Simulation summary

crystal, space group, theory, isochoric heat capacity (50 K) [J/(mol K)], isochoric heat capacity (100 K) [J/(mol K)], isochoric heat capacity (200 K) [J/(mol K)], isochoric heat capacity (298 K) [J/(mol K)], isochoric heat capacity (600 K) [J/(mol K)], isochoric heat capacity (1000 K) [J/(mol K)]
Sr3AgF7, Cmcm, DFT (r2SCAN), 67, 151, 228, 251, 268, 272
TiAg2I6O18, "R-3, no. 148", DFT (r2SCAN), 146, 275, 440, 526, 626, 656